Simulation summary

Calculations on Pb2Sn2SeS2Te (space group Cm) with HISS yield an enthalpy of mixing ΔH_mix from the Cm end members Pb₂Sn₂S₃Te and Pb₂Sn₂Se₃Te of -1.166 meV atom⁻¹.